According to rVV10, Lu2Ge2O5 (space group P-3m1) has a unit cell volume (Z = 1) of 130.9 Å³ and a volume per atom of 14.54 Å³.